DFT results

[DFT-r2SCAN] triclinic Gd2Si2O7 (remark: without LO-TO splitting): ω_max(Γ) = 1026 cm-1
[DFT-HSE06] ZnGa2S4 (P-42m) (remark: without LO-TO splitting): ω_max(Γ) = 356 cm-1
[DFT-r2SCAN] ilmenite-type CaSnO3 (remark: without LO-TO splitting): ω_max(Γ) = 623 cm-1
[DFT-r2SCAN] Cu2HgSiSTe2Se (Cm) (remark: without LO-TO splitting): ω_max(Γ) = 470 cm-1
[DFT-PBEsol] Hf2S (P63/mmc), -2.4% biaxial strain in the (10-10) plane (remark: without LO-TO splitting): ω_max(Γ) = 345 cm-1
[r2SCANh] Ca3Sn2O7 (Cmc21) (remark: without LO-TO splitting): ω_max(Γ) = 732 cm-1
[HISS] Na2HgSiS4 (I-42m) (remark: without LO-TO splitting): ω_max(Γ) = 553 cm-1
[DFT-r2SCAN] CoPd7 (Fm-3m) (remark: without LO-TO splitting): ω_max(Γ) = 239 cm-1
[DFT-HSE06] Ga2S2Se (Cc), -3% biaxial strain in the (001) plane, other dimensions held (remark: without LO-TO splitting): ω_max(Γ) = 409 cm-1
[DFT-r2SCAN] Pb3Se4 (Pbam) (remark: without LO-TO splitting): ω_max(Γ) = 162 cm-1
[DFT-PBEsol] SrPb5Se6 (C2/m), at 1.5 GPa (remark: without LO-TO splitting): ω_max(Γ) = 154 cm-1
[DFT-r2SCAN] ordered MgS0.8Te0.2 (R3m) (remark: without LO-TO splitting): ω_max(Γ) = 404 cm-1
[DFT-PBEsol] Ge7C (Pmm2) (remark: without LO-TO splitting): ω_max(Γ) = 585 cm-1
[DFT-PBEsol] Li3AuCl4 (R3m) (remark: without LO-TO splitting): ω_max(Γ) = 414 cm-1
[DFT-r2SCAN] ZrRu2Si (Fm-3m), at 3 GPa (remark: without LO-TO splitting): ω_max(Γ) = 268 cm-1
[DFT-HSE06] TaNi (Pnma) (remark: without LO-TO splitting): ω_max(Γ) = 274 cm-1
[MACE-MPA-0 (machine-learned potential)] Ru2Ga3 (I4/mmm), -0.75% uniaxial strain along [100] (remark: without LO-TO splitting): ω_max(Γ) = 212 cm-1
[DFT-r2SCAN] Sr3AsBi (Pmmn) (remark: without LO-TO splitting): ω_max(Γ) = 164 cm-1
[PET-OMat-S (machine-learned potential)] Ag4SiGeSe6 (Cm) (remark: without LO-TO splitting): ω_max(Γ) = 406 cm-1
[rVV10] TaMoS3Te (P3m1), +2% biaxial strain in the (0001) plane (remark: without LO-TO splitting): ω_max(Γ) = 401 cm-1
[MACE-MPA-0 (machine-learned potential)] ordered Hf0.25Zr0.75Zn2 (P3m1) (remark: without LO-TO splitting): ω_max(Γ) = 218 cm-1
[DFT-r2SCAN] arsenopyrite-type FeAsTe (remark: without LO-TO splitting): ω_max(Γ) = 324 cm-1
[PET-OMAD-S (machine-learned potential)] Y3PdZn2 (P-3m1) (remark: without LO-TO splitting): ω_max(Γ) = 168 cm-1
[rVV10] MgPb2I6 (C2/m) (remark: without LO-TO splitting): ω_max(Γ) = 188 cm-1